With optPBE-vdW, we obtain for intermetallic BaZn2GaSn (I4mm) a volume of the unit cell of 248.8 Å³ and a number of atoms in the cell of 10.